Simulation summary

* Ti₅Si₃C [P6₃/mcm]: DFT (r2SCAN) magnetic moment 0.00 μB/formula unit
* Eu₄Ir₇Rh₃B₄ [R-3m]: PBE+U (remark: another spin order may be lower) total magnetic moment 27.09 μB/formula unit
* Ca₂YRuO₆ [C2/m]: DFT (r2SCAN) (remark: not the ground state) net magnetic moment 3.0 μB per formula unit
* NiZnSb [F-43m]: DFT (r2SCAN) total magnetic moment 0.00 μB per formula unit